{"formula": "Nb2 O8 Sc1 Y1", "sg": "I-4, #82", "xc": "DFT-PBEsol", "electron band mass [m0]": 5.04}
{"formula": "CaTi2O4-type magnesium chromite (001)", "case": "outermost layer MgO, subsurface O and, on the other side, outermost layer O, subsurface Cr", "xc": "r2SCAN+U", "mean E_surf [J/m2]": 1.62, "height of occupied surface states above the valence-band maximum (VBM) [eV]": 0.59, "bulk CBM minus lowest unoccupied surface-state energy [eV]": 0.24, "tensile surface stress averaged over both faces and all in-plane directions [N/m]": -1.9}
{"formula": "Cu1 Nb1 O3", "sg": "P21/c, #14", "case": "p-type conduction", "xc": "HSE06 + SOC", "thermopower at 300 K for a doping level of 1e+18 cm⁻³ [μV K⁻¹]": 710, "thermopower at 300 K for a doping level of 1e+19 cm⁻³ [μV K⁻¹]": 512, "thermopower at 300 K for a doping level of 1e+20 cm⁻³ [μV K⁻¹]": 315, "thermopower at 300 K for a doping level of 1e+21 cm⁻³ [μV K⁻¹]": 135}
{"formula": "In1 Ir2 Nb2 Sb1 (101)", "sg": "I-42d, #122", "case": "outermost layer a half layer of Ir, subsurface NbSb", "xc": "DFT (r2SCAN)", "electron work function [eV]": 4.21}
{"formula": "Ni1 Si2 Sr1", "sg": "R3m, #160", "xc": "mBEEF", "average DOS within approximately ±0.2 eV of the Fermi level [states/eV per atom]": 0.281, "⟨vF⟩ [10⁵ m/s]": 5.208}
{"formula": "scandium oxide", "case": "migration of the O vacancy, bixbyite, doubly positive", "xc": "RPA+ on r2SCAN's orbitals", "remark": "not checked against measurements", "barrier height for a single migration step of 2.74 Å (second-shortest distance) [eV]": 1.29}
{"formula": "Pm-3m ZrRh3(100) on Pbca PdS2(001)", "xc": "r2SCAN+rVV10", "closest atomic contact across the interface [Å]": 2.31, "potential step due to the interface dipole [eV]": -0.11}
{"formula": "N2 O3 Zr3", "sg": "Cm, #8", "case": "at T = 600 K", "xc": "DFT (r2SCAN)", "lattice thermal conductivity along the a axis [W/m·K]": 5.1, "κ_lat (b axis) [W/m·K]": 7.0, "κph ∥ c [W/m·K]": 7.4}
{"formula": "Cu2 Ga3 Sc1", "sg": "Immm, #71", "xc": "DFT (r2SCAN)", "DOS at EF [per eV per atom]": 0.32}
{"formula": "lanthanum indate", "sg": "P21/m, #11", "xc": "DFT (r2SCAN)", "pressure derivative of the band gap [meV/GPa]": 28.4, "calculated V(dE_g/dV) [eV]": -2.03, "calculated slope of the minimum direct gap vs. ln(V/V0) [eV]": -2.01, "bulk modulus of elasticity [GPa]": 71.4}
{"formula": "Ga4 Ir2 Ni1 Sr1", "sg": "R-3m, #166", "xc": "DFT (r2SCAN)", "E_f [eV per atom]": -0.51}
{"formula": "Rb2CrH5", "sg": "P4/mmm", "xc": "DFT (r2SCAN)", "electron band mass [m0]": 1.00}